Simulation summary

## Ba2ErRuO6 (space group Fm-3m)
r2SCAN and HSE06 results
max. polar LO freq.: 718 cm⁻¹

## K4CdAs2 (space group R-3m), at 300 K
r2SCAN+rVV10 results
phonon thermal conductivity (κph): 1.2 W/(m K)
κ_lat without phonon-isotope scattering: 1.2 W/(m K)
polycrystalline lattice thermal conductivity (100 nm grain size): 0.95 W/(m K)
lattice contribution to the thermal diffusivity: 1.2 mm²/s
volumetric heat capacity at constant volume: 1.07 MJ/(m³ K)
anharmonic phonon linewidth as a percentage of phonon frequency (weighted by heat capacity): 3.6

## Nb4VS8 (space group P63/mmc, hexagonal)
r2SCAN results
linear strain along a (%) per 1% increase in volume: 0.26
Δc/c0 in percent at a ΔV/V0 of 1%: 0.49

## (001)-oriented CaPtIn surface (space group Pnma, orthorhombic), terminated by Ca over Pt
r2SCAN results
outward relaxation of surface Ca atoms relative to the slab center: -0.06 Å

## monoclinic hafnia, interstitial fluorine atom next to sulfur substituting for oxygen (F_i–S_O)
PBE0 results
remark: S_O–F_i(+6) can rearrange into a lower defect; S_O–F_i(+6) may not be converged; S_O–F_i(+5) can rearrange into a lower defect; the host may rearrange around S_O–F_i(+5); S_O–F_i(+5) may not be converged; S_O–F_i can rearrange into a lower defect
trap level Et − Ev (+6/+5): 0.74 eV

## CrRh9Pt2 (space group P4/mmm, tetragonal)
r2SCAN results
shear elastic modulus: 144 GPa
Young's modulus E: 364 GPa
Poisson's coefficient ν: 0.27
ρ_calc: 13.6 g/cm³
inverse volume compressibility: 262 GPa
elastic anisotropy index Aᵁ: 0.32

## Ga(010) on SrHfO3(001) (orthorhombic perovskite structure)
r2SCAN+rVV10 results
interfacial distance: 1.84 Å

## Pd7Ge2Te (space group I4/mmm, tetragonal)
r2SCAN results
electric field gradient (EFG) Vzz at germanium nuclei: -0.97 ×10²¹ V/m²
ηQ(Ge): 0.00
modulus of the germanium nuclear quadrupole coupling e²Qq/h: 4.60 MHz
highest nuclear quadrupole resonance frequency of germanium: 0.767 MHz
electric field gradient (EFG) Vzz at tellurium nuclei: 8.80 ×10²¹ V/m²
ηQ(Te): 0.00

## ZnGeAsP (space group R3m)
r2SCAN results
remark: metallic, and in good metals electrons carry most of the heat
Pugh ratio (K/G): 1.64
longitudinal sound velocity vL: 5.16 km/s
S-wave velocity VS: 2.99 km/s
Debye velocity: 3.32 km/s
θD: 356 K
κph,min: 0.80 W/(m K)

## Ba5Fe4S11 (space group Pmn21)
r2SCAN+rVV10 and HSE06 results
ε(0): 12.9

## ordered Mg1.5Zn1.5In4 (space group Immm, orthorhombic)
r2SCAN results
volume: 22.8 Å^3/atom

## wurtz-stannite Ag2CdSnS4
r2SCAN+rVV10 and r2SCAN results
elastic constant C44: 10.7 GPa
elastic constant C55: 10.7 GPa
elastic constant C66: 10.0 GPa

## ZrTiSn2Se8 (space group P3m1, trigonal), lead substituting for tin (Pb_Sn) (site 2 of 2), 1 in 6
optB86b-vdW results
remark: doubtful: it includes the strain energy of another functional's geometry
substitution energy E_sub: 1.12 eV

## YMoN2 (space group Pnma, orthorhombic)
r2SCAN, from the Fermi surface results
average plasma frequency ωp: 1.92 eV

## C5H8BrIN2OS (space group P-1, triclinic)
r2SCAN+rVV10 results
E_f: -0.26 eV per atom

## YOF (space group Pnma), electrons
HSE06 with spin–orbit coupling results
peak τ-scaled power factor σS²/τ at 300 K: 9.7 ×10¹⁰ W/(m K² s)
peak τ-scaled power factor σS²/τ at 600 K: 27 ×10¹⁰ W/(m K² s)
peak τ-scaled power factor σS²/τ at 900 K: 44 ×10¹⁰ W/(m K² s)

## Sr3Ga3SbSi2O14 (space group P321, trigonal), aluminum substituting for silicon (Al_Si), in the growth that favours it most
r2SCAN with HSE06 band edges results
ΔHf (EF = E_VBM + Eg/2): 0.38 eV

## Li2YAsO (space group P4/mmm, tetragonal)
r2SCAN results
⟨q_Bader⟩(Li): 0.88 e
⟨q_Bader⟩(Y): 1.89 e
⟨q_Bader⟩(As): -2.02 e
⟨q_Bader⟩(O): -1.64 e

## MgAg6Zn2 (space group C2/c, monoclinic)
r2SCAN results
⟨q_Bader⟩(Mg): 1.57 e
⟨q_Bader⟩(Ag): -0.36 e
⟨q_Bader⟩(Zn): 0.30 e

## SrPdAsO6 (space group P312, trigonal)
r2SCAN results
electric field gradient (EFG) Vzz at strontium nuclei: -7.81 ×10²¹ V/m²
ηQ(Sr): 0.00
modulus of the strontium nuclear quadrupole coupling e²Qq/h: 57.6 MHz
highest nuclear quadrupole resonance frequency of strontium: 9.60 MHz
electric field gradient (EFG) Vzz at arsenic nuclei: 1.88 ×10²¹ V/m²
ηQ(As): 0.00

## CsPuBS4 (space group P-1, triclinic)
r2SCAN results
magnitude of the Pu spin magnetic moment with spin-orbit coupling: 3.83 μB

## Co2PbGe2 (space group P-3m1, trigonal)
LDA results
computed band gap: 0.00 eV

## InGeTe3 (space group P-31m), (10-11) surface, ending in Te over In
r2SCAN+rVV10 results
specific surface energy: 0.33 J/m²

## RbRe3Br10 (space group C2/m, monoclinic)
HSE06 results
computed band gap: 1.52 eV

## AgCdInS3 (space group P21, monoclinic)
r2SCAN results
ρ_calc: 4.79 g/cm³
decomposition energy ΔEd (compound minus competing phases): 1 meV/atom
cohesive energy Ec: 3.19 eV per atom

## Ba3Lu4O9 (space group R32, rhombohedral), zirconium substituting for lutetium (Zr_Lu), site 6c at 0 0 0.28
r2SCAN with HSE06 band edges results
remark: The perfect crystal gains by a distortion that a defect or a carrier set off in another calculation, so it is probably unstable at 0 K, and these numbers are for the undistorted form
E_ZPL (hole capture, initial charge 0): 4.21 eV
Franck–Condon relaxation energy on hole trapping by the 0 charge state: 0.61 eV
mean energy of the phonons coupled to hole capture by a centre of charge 0: 46 meV
HR factor S, lower limit (h⁺ capture, charge state 0): 13.2
ΔEb (classical, nonradiative hole capture, q = 0): 5.27 eV
luminescence peak if a centre of charge 0 captures a hole radiatively: 3.60 eV

## TaAuZn2 (space group P4/mmm, tetragonal)
r2SCAN results
color coordinate L*: 78
CIELAB a*: 4
CIE b*: 5
chroma C*: 6

## La4CuIn3 (space group Pmm2, orthorhombic), -1% uniaxial strain along [010]
HSE06 results
computed band gap: 0.00 eV

## Ba3Ga3TaSi2O14 (space group P321)
r2SCAN results
mean phonon frequency ⟨ω⟩ for Ba atoms: 105 cm⁻¹
mean phonon frequency ⟨ω⟩ for Ga atoms: 249 cm⁻¹
mean phonon frequency ⟨ω⟩ for Ta atoms: 172 cm⁻¹
mean phonon frequency ⟨ω⟩ for Si atoms: 587 cm⁻¹
mean phonon frequency ⟨ω⟩ for O atoms: 461 cm⁻¹

## Ti6O(0001) (P-31c)/BN(111)B (F-43m)
r2SCAN+rVV10 results
shortest film–substrate distance: 2.05 Å
interface dipole (ID): -0.88 eV

## V6FeRu5 (space group Immm, orthorhombic)
r2SCAN results
volume: 13.3 Å^3/atom

## Na2Hf(PO4)2 (space group P-3, trigonal)
r2SCAN results
hole effective mass mh* in the (001) plane: 8.0 mₑ
hole effective mass along the c axis: 6.2 mₑ